Simulation summary

Formula  Symmetry  Case  Functional  Remark  Result
TlSe-type InGaTe2  I4/mcm  +2% uniaxial strain along [100]  TM  -  strain energy 0.965 meV/atom; uniaxial stress (+ tensile, − compressive) 0.581 GPa
melt-quenched amorphous Co89Zr11 (at.%)  -  -  r2SCAN  a learned potential made the glass  material density 8.572 g/cm^3; energy of formation ΔEf 0.010 eV per atom
ScRhZn11  C2/m, No. 12  -  r2SCAN  -  hyperbolic spectral bandwidth Δ(ħω) 0.00 eV; mean imaginary dielectric constant ε₂ due to interband transitions at wavelengths of 800 to 2500 nm 52
K2CaH3F  Immm  -1% biaxial strain in the (001) plane  PBEsol+D4  without LO-TO splitting  highest Γ-point phonon frequency 1344 cm-1
Ba4AlAs4  P42/nmc  -  r2SCAN+rVV10  -  Bader partial charge averaged over Ba sites 1.32 e; Bader partial charge averaged over Al sites 1.88 e; Bader partial charge averaged over As sites -1.79 e
Bi2Te2Se0.6S0.4  R-3m, No. 166  random solid solution  HSE06  -  calculated Eg bowing factor 0.09 eV
Cs2Sb2SeTe3  P1, No. 1  -  MACE-MPA-0 (machine-learned potential)  -  lowest ω_opt(Γ) (< 0 if imaginary) 20.52 cm-1
Cu2GeSe4  I-42m, No. 121  -  r2SCAN  -  Re εr at 633 nm wavelength 2.3; imaginary part of the relative permittivity at 633 nm 1.7
Na2PmHoS4  P2/m, No. 10  -  r2SCAN  4f levels left out  energy above the convex hull 5 meV/atom; D_calc 4.33 g/cm^3
YScSi2O7  P2/c, No. 13  -  r2SCAN, harmonic  -  r2SCAN wavenumber of the lowest Γ-point optical phonon (negative when imaginary) 101 cm-1; highest zone-centre mode frequency from r²SCAN, neglecting LO–TO splitting 1126 cm-1; lowest wavenumber of the cell-doubling phonons calculated with r2SCAN (negative if imaginary) 61 cm-1; max. imag. phonon freq. (r2SCAN, listed as negative, 0 if none) 0 cm-1; r²SCAN maximum phonon frequency ω_max 1184 cm-1; ⟨ωph⟩ (r2SCAN) 463 cm-1
Sc2V2O7 (0 1 0) surface  P-1, No. 2  O termination above O, Sc, V, O and O, from the bulk band edges  HSE06  -  E_vac − E_VBM 5.51 eV
MgCoMn3O8  C2/m  -  r2SCAN+U  -  mean atomic volume 10.8 A^3/atom
CuBO2  I-42d, No. 122  -  r2SCAN  -  highest polar LO phonon frequency 1062 cm-1
SrZnAsH  P4/nmm  -  r2SCAN shifted to the HSE06 gap  -  calculated energy difference ΔE (absorption onset minus band gap) 1.30 eV; direct-transition absorption onset at α = 10 × 10⁴ cm⁻¹ 3.10 eV; direct absorption coefficient at 589 nm 0.12 per μm; limiting efficiency of a 0.5-micrometre-thick solar cell based on the direct absorption spectrum 7.1 %
Rb2CeTbSe4  P2/m, No. 10  -  r2SCAN+rVV10  -  splitting between the top valence band and the next same-spin band 1.48 eV; depth of the opposite-spin valence-band top below the VBM 1.49 eV
La2Pd4InSb3  P-4m2, No. 115  -  r2SCAN  -  Sb 5p contribution to N(EF) in states per eV per Sb atom 0.34
Ba2CuNpS5  Cmc21, No. 36  -  r2SCAN+rVV10  -  energy above the convex hull 56 meV/atom; cohesive energy of the solid 5.00 eV per atom; D_calc 5.36 g/cm^3; formation enthalpy with spin-orbit coupling -1.793 eV per atom
Rb2AgAu3I8  C2/c, No. 15  -  r2SCAN+rVV10  -  pressure derivative of the band gap -94.3 meV/GPa; calculated dE_g/d ln V 1.54 eV; bulk modulus under hydrostatic loading 16.3 GPa
MnSc2Se4  C2/m  at 600 K  r2SCAN  -  frequency at 50% cumulative lattice thermal conductivity for 100 nm grains 64 cm-1; frequency at 90% cumulative lattice thermal conductivity for 100 nm grains 203 cm-1
K4ZnAs2  R-3m, No. 166  barium incorporated on the potassium sublattice (BaK), crystallographic site 6c, frac. coords. [0, 0, 0.21]  HSE06  -  (+1/0) CTL above the VBM 1.37 eV; (+1/0) CTL below the CBM 0.06 eV
SrV2O6  C2/m, No. 12  -  CHGNet 0.3.0+D3(BJ) (machine-learned potential)  -  lowest ω_opt(Γ) (< 0 if imaginary) 41.57 cm-1
CaIn5Al  P4/mmm, No. 123  -  r2SCAN  -  incompressibility 45 GPa
BaAg2  I41/amd, No. 141  -  r2SCAN  -  volume-normalised absorption cross-section of a small spherical particle in water over 400–700 nm 41 μm²/μm³; volume-normalised absorption cross-section of a small spherical particle in water over 700–1350 nm 6.0 μm²/μm³
Cu2MgTe2  R-3m, No. 166  -  HSE06+D3  -  ΔHf -0.48 eV per atom